First-principles data

| crystal | space group | functional | result |
|---|---|---|---|
| RuCo2Ga | Fm-3m | DFT-r2SCAN | unit cell volume 198.9 Å³; number of formula units Z 4; volume per atom 12.43 Å³ |
| Sn4GeSi3 | Pmm2 | PET-OMat-S (machine-learned potential) | unit cell volume 226.7 Å³; number of formula units Z 1 |
| B2 TiRu | - | LAK | unit cell volume (2 atoms) 30.05 Å³; volume per atom 15.02 Å³ |
| Ba2AuBi | Fm-3m | SCAN | unit cell volume (16 atoms) 571.2 Å³ |
| Cu1 Li1 N4 Ni2 Sr4 | Cmmm, no. 65 | DFT-r2SCAN | unit cell volume (24 atoms) 415.7 Å³ |
| ordered PbZr0.5Ti0.5O3 | P4mm, no. 99 | PET-OMAD-S+D3(BJ) (machine-learned potential) | unit cell volume (10 atoms) 130.5 Å³; volume per atom 13.05 Å³ |
| ZnHg3Te4 | Amm2 | DFT (LDA) | unit cell volume 544.7 Å³; number of atoms in the cell 16; volume per atom 34.04 Å³ |
| Ga1 Pt3 Si4 Y2 | P-4m2, no. 115 | DFT-r2SCAN | unit cell volume (10 atoms) 172.2 Å³; volume per atom 17.22 Å³ |